DFT results

CeMgTl (P-62m) / r²SCAN / bulk modulus B_0 51 GPa
Ta2MoMn (Fm-3m) / r²SCAN / bulk modulus B_0 223 GPa
Zn2Fe3VO8 (zinc iron vanadium oxide) (C2/m, no. 12) / r²SCAN+U / bulk modulus B_0 185 GPa
HgTlInSnBr4 (Cm) / GGA-PBEsol / bulk modulus B_0 20 GPa
ZnMoN2 (zinc molybdenum nitride) (P63mc, no. 186) / r²SCAN / bulk modulus B_0 256 GPa
La3Ag2Al7 intermetallic (R-3m, no. 166) / r²SCAN / bulk modulus B_0 80 GPa
InGa4As4P (Imm2) / GGA-PBEsol / bulk modulus B_0 69 GPa
Sc3IrIn2Al3 intermetallic (P-62m, no. 189) / r²SCAN / bulk modulus B_0 93 GPa
Ga3AlP4 (I-42m) / r²SCAN+rVV10 / bulk modulus B_0 91 GPa
FeAl6Ge2 (iron aluminum germanide) (P-62m, no. 189) / HSE / bulk modulus B_0 94 GPa
NaCu3Ru4O12 (Im-3) / r²SCAN / bulk modulus B_0 237 GPa
SrCrSn(PO4)3 (R-3) / r²SCAN+U / bulk modulus B_0 60 GPa
NaCd4P3 (sodium cadmium phosphide) (R-3m, no. 166) / r²SCAN / bulk modulus B_0 46 GPa
Au6NiBi intermetallic (P4/mmm, no. 123), at the lattice parameters of Pd6NiBi / r²SCAN / bulk modulus B_0 276 GPa
Ba4As2O (I4mm, no. 107) / r²SCAN+rVV10 / bulk modulus B_0 42 GPa
TiCuAl intermetallic (Imma, no. 74) / r²SCAN / bulk modulus B_0 134 GPa